DFT results

compound, symmetry, method, result
Sn4Ge2S3Te3, P3m1, DFT-PBEsol, unit cell volume 305.0 Å³; number of atoms in the cell 12
Ti2Fe3Ga, #194, PET-OMat-S (machine-learned potential), unit cell volume 158.7 Å³; number of atoms in the cell 12
Ti7Br16, #14, r2SCAN+U+rVV10, unit-cell volume (46 atoms) 1259 Å³
Mg3BN3, P63/mmc, PET-OMat-S (machine-learned potential), unit cell volume (Z = 2) 177.4 Å³
AcLaTl2Te3Se, #6, DFT-PBEsol, conventional cell volume 288.3 Å³; number of atoms in the cell 8
HgMgSeTe, R3m, DFT (LDA), cell volume V (hexagonal axes) 352.6 Å³; number of formula units Z 3
VZn2, I4/mmm, DFT-r2SCAN, volume of the conventional unit cell (Z = 2) 82.92 Å³
BaAg3Al2, #63, r2SCAN+rVV10, unit cell volume (24 atoms) 528.5 Å³
metallic silver, #166, EAM (force field), "cell volume (hexagonal axes, 9 atoms) 154.6 Å³; volume per atom 17.18 Å³"
SrP2N4, #4, DFT-r2SCAN, cell volume 343.6 Å³; number of atoms in the cell 28
iron trichloride, #193, rev-vdW-DF2, unit cell volume 167.8 Å³; number of atoms in the cell 8; volume per atom 20.98 Å³
Si5C, Imm2, GFN1-xTB (tight binding), volume of the conventional unit cell 213.2 Å³; number of atoms in the cell 12
B8 magnesium telluride, -, SCAN0, unit-cell volume 103.1 Å³; number of formula units Z 2; volume per atom 25.78 Å³
orthorhombic perovskite strontium zirconium oxide, #62, DFT-r2SCAN, conventional cell volume (Z = 4) 277.8 Å³
Li25Zr12CN23, #8, DFT-r2SCAN, unit cell volume 1230 Å³; number of formula units Z 2
Tl3GaAlSb5, #44, DFT-PBEsol, cell volume V (20 atoms) 667.9 Å³; volume per atom 33.40 Å³
Al4P3As, #38, GFN1-xTB (tight binding), volume of the conventional unit cell (16 atoms) 342.7 Å³
Sn5SSe3Te, #107, DFT-r2SCAN, volume of the conventional unit cell (20 atoms) 567.3 Å³; volume per atom 28.37 Å³
RuSi2, Fm-3m, LAK, volume of the unit cell 181.8 Å³; number of atoms in the cell 12
Al5P3As2, #119, GFN1-xTB (tight binding), unit cell volume 429.8 Å³; number of formula units Z 2
SrPbZr2O6, #25, DFT-PBEsol, cell volume 143.2 Å³; number of formula units Z 1
zinc-blende aluminium arsenide, #216, PET-OMAD-S (machine-learned potential), volume of the conventional unit cell (Z = 4) 183.2 Å³; volume per atom 22.90 Å³
Rb2EuCuCl6, I4/mmm, r2SCAN+rVV10, cell volume 552.8 Å³; number of formula units Z 2
scandium(III) oxide, #60, PET-OMAD-S (machine-learned potential), unit cell volume (Z = 4) 222.8 Å³
Li5MgHf18N24, P-3m1, DFT-r2SCAN, unit cell volume 531.8 Å³; number of atoms in the cell 48; volume per atom 11.08 Å³
Ba3WS6, #225, DFT-r2SCAN, cell volume V (40 atoms) 1162 Å³
caesium bifluoride, #194, SevenNet-0 (machine-learned potential), unit cell volume 194.1 Å³; number of atoms in the cell 8; volume per atom 24.26 Å³
W3Ge2Si4, C2/m, MACE-MPA-0 (machine-learned potential), conventional cell volume 253.4 Å³; number of atoms in the cell 18
Zn2Hf2S5O, #1, MACE-MPA-0 (machine-learned potential), unit cell volume (10 atoms) 197.0 Å³
In2SeMoO8, #65, DFT-PBEsol, cell volume V (24 atoms) 289.5 Å³; volume per atom 12.06 Å³
AuAgZn2In2, #156, PET-OMat-S (machine-learned potential), unit cell volume 126.3 Å³; number of atoms in the cell 6
NaLaZr2O6, #25, DFT-PBE, volume of the conventional unit cell 143.7 Å³; number of atoms in the cell 10